Calculated properties

Compound, Space group, System, Functional, Remark, Result, measured
PrB2O4Cl, No. 2, evaluated at temperature T = 600 K, DFT (r2SCAN), -, median phonon MFP for thermal transport 2.1 nm; median vg of heat-carrying phonons 3.8 km s⁻¹; median lifetime of heat-carrying phonons 0.55 ps, -
KYbP2O7, No. 14, -, DFT (r2SCAN), -, μ0M 0.069 T, -
tetragonal Zr2Fe (110) surface, -, "top layer a half-occupied layer of Zr, then Zr", DFT (r2SCAN), -, azimuthally averaged tensile surface stress 0.0 N/m, -
FeNi4, I4/m, "(101) surface, ending in half a plane of Fe over Ni", DFT (r2SCAN), -, workfunction 4.19 eV, FeNi4 (Fm-3m): work function 5 eV
MgZn3SeTe2S, No. 6, -, DFT (LDA), doubtful: the gap is so narrow that the bands may be inverted, effective mass of electrons 0.09 m_e, -
hexagonal AuSn(10-10)/tetragonal InGaAs2(112) [zincblende (110)], -, -, r²SCAN+rVV10, this method failed a lab check: work of separation, work of interfacial separation 1.16 J/m², -
gold indium selenide AuInSe2, No. 166, -, DFT (r2SCAN), -, E_f -0.42 eV per atom, -
Nb3Se4, P63/m, -, AM05, -, mean density of states in a window of roughly ±0.4 eV centred on EF 0.466 states/eV per atom, -
barium vanadium selenide Ba3V2Se8, No. 166, -, r²SCAN+SOC, "The undoped crystal's own electrons and holes change the coefficient by 10 μV/K or more up to 10¹⁸ per cm³ at 900 K, and the second set's often at heavier doping and lower temperature too. Those values hang on the gap, and on giving electrons and holes the same relaxation time. r2SCAN usually makes a gap too narrow. HSE06 gives these bands a gap of 1.50 eV", undoped electrical conductivity over relaxation time along the a axis at 600 K 0.0018 ×10¹⁸ per Ω m s; undoped electrical conductivity over relaxation time along the a axis at 900 K 0.058 ×10¹⁸ per Ω m s; intrinsic σ/τ along c at 600 K 0.00027 ×10¹⁸ per Ω m s; intrinsic σ/τ along c at 900 K 0.014 ×10¹⁸ per Ω m s, -
AgZnAsO4, No. 82, -, DFT (r2SCAN), -, maximum longitudinal piezoelectric coefficient e33* 0.65 C/m²; maximum d33 over all directions 19.8 pC/N; highest shear-mode piezoelectric charge coefficient 63.6 pC/N; absolute value of the hydrostatic piezoelectric charge coefficient 0.0 pC/N; maximum longitudinal g coefficient 223 mV m/N; maximum k_t² 7.4 %, -
intermetallic Mg2Rh3Al5, No. 15, -, DFT (r2SCAN), -, mean net atomic charge of Mg from Bader analysis 1.57 e; mean net atomic charge of Rh from Bader analysis -3.30 e; mean net atomic charge of Al from Bader analysis 1.35 e, -
palladium selenide Pd7Se2, No. 14, evaluated at temperature T = 300 K, DFT (r2SCAN), -, frequency at 50% cumulative lattice thermal conductivity for 100 nm grains 42 cm-1; frequency at 90% cumulative lattice thermal conductivity for 100 nm grains 113 cm-1, -